First-principles data

DFT-PBE run on Al3O4 (space group Imma, orthorhombic) finished: cell volume V (28 atoms) = 275.8 Å³